In(110)/Cs$_2$P$_3$(111) by r2SCAN+rVV10 with HSE06 band edges (remark: this method failed a lab check: a barrier's change between two metals on one substrate) → electron barrier 1.08 eV, hole barrier 0.309 eV